Calculated properties

Ga$_{4}$TeSe$_{3}$ (P3m1)
functional: PET-OMat-S+D3(BJ) (machine-learned potential)
unit cell volume: 206.3 Å³
number of formula units Z: 1

RbC$_{8}$ (Fddd)
functional: optB88-vdW
unit-cell volume: 963.4 Å³
number of formula units Z: 8
volume per atom: 13.38 Å³

TiPtSi (F$\bar{4}$3m)
functional: PET-MAD-S 1.6 (machine-learned potential)
volume of the conventional unit cell: 201.9 Å³
number of atoms in the cell: 12

MoZn (I4/mmm)
functional: r2SCAN+rVV10
unit cell volume (Z = 8): 235.1 Å³

scheelite LuNbO4 (I41/a)
functional: r2SCAN+D3(BJ)
conventional cell volume: 282.1 Å³
number of formula units Z: 4
volume per atom: 11.76 Å³

VCrB$_{4}$ (Pmmm)
functional: DFT-LDA
remark: doubtful
unit cell volume (Z = 1): 44.10 Å³

Pt$_{5}$Zn$_{3}$ (R$\bar{3}$m)
functional: GGA-PBEsol
cell volume (hexagonal axes, 24 atoms): 345.4 Å³

Ag
functional: DFT-LDA
unit cell volume: 64.47 Å³
number of atoms in the cell: 4
volume per atom: 16.12 Å³

kappa-Co$_{3}$AlC (Pm$\bar{3}$m)
functional: PET-OMat-S (machine-learned potential)
unit cell volume: 51.42 Å³
number of atoms in the cell: 5

ZnSiSb$_{2}$ (Pna2$_{1}$)
functional: r²SCAN
volume of the unit cell (Z = 4): 440.8 Å³

LaCu2F6 (C2/m)
functional: r2SCAN+D4
volume of the unit cell: 262.6 Å³
number of atoms in the cell: 18

Zr$_{2}$Si (P4/nmm)
functional: HSE
unit cell volume: 116.8 Å³
number of formula units Z: 2

In$_{2}$GaAlAs$_{4}$ (P$\bar{4}$m2)
functional: GGA-PBE
unit cell volume: 211.7 Å³
number of formula units Z: 1

Ta3Pd (Cmmm)
functional: DFT-LDA
volume of the unit cell: 130.7 Å³
number of atoms in the cell: 8

Pt$_{3}$Se$_{8}$ (R$\bar{3}$)
functional: r²SCAN
cell volume V (hexagonal axes): 694.3 Å³
number of formula units Z: 3

Ge$_{2}$Te$_{2}$Se (Cmc2$_{1}$)
functional: r2SCAN+rVV10
cell volume V (20 atoms): 523.0 Å³